Simulation summary

r2SCAN+D3(BJ) run on monoclinic InAl5Te3Se3 (space group #8) finished: cell volume = 700.9 Å³, number of formula units Z = 2, volume per atom = 29.21 Å³
r2SCAN run on hexagonal TaC (tantalum monocarbide) (space group #194) finished: unit-cell volume = 52.39 Å³, number of formula units Z = 2, volume per atom = 13.10 Å³
HSE06 run on manganese(II) orthosilicate olivine finished: unit cell volume = 325.1 Å³, number of formula units Z = 4
rev-vdW-DF2 run on IrS2 (space group P-3m1) finished: unit cell volume = 51.75 Å³, number of formula units Z = 1
rev-vdW-DF2 run on rhombohedral ordered In0.4Ga0.4Al0.2As (space group #160) finished: volume of the conventional unit cell (hexagonal axes) = 767.6 Å³, number of atoms in the cell = 30, volume per atom = 25.59 Å³
r2SCAN+rVV10 run on orthorhombic PdNi3Si4 (space group #38) finished: volume of the conventional unit cell = 191.7 Å³, number of atoms in the cell = 16, volume per atom = 11.98 Å³
r2SCAN+U run on orthorhombic NiSi2O5 (space group #60) finished: volume of the unit cell = 375.4 Å³, number of atoms in the cell = 32
PBE run on tetragonal MgPt2ZnH (space group #123) finished: cell volume (5 atoms) = 65.40 Å³
TPSSh run on tetragonal Cu3PSe4 (copper selenophosphate) (space group #121) finished: cell volume = 331.1 Å³, number of formula units Z = 2
r2SCAN run on monoclinic Zn8AlGa (space group #12) finished: cell volume = 296.5 Å³, number of formula units Z = 2, volume per atom = 14.82 Å³
r2SCAN run on monoclinic HfSc2Ru4In (space group #12) finished: cell volume = 262.6 Å³, number of formula units Z = 2, volume per atom = 16.41 Å³
SevenNet-0 (machine-learned potential) run on cubic YGaF6 (space group #225) finished: volume of the unit cell = 552.4 Å³, number of atoms in the cell = 32
r2SCAN+rVV10 run on hexagonal IrSn8 (space group #189) finished: unit-cell volume (Z = 1) = 227.8 Å³
PBE+D3(BJ) run on trigonal SnSeTe (space group #164) finished: unit cell volume = 169.7 Å³, number of formula units Z = 2
HSE06 run on tetragonal BaZnIn3 (space group #107) finished: volume of the conventional unit cell = 276.9 Å³, number of formula units Z = 2
PET-OMat-S (machine-learned potential) run on orthorhombic CoPdGeSi (space group #25) finished: cell volume V (Z = 1) = 54.80 Å³, volume per atom = 13.70 Å³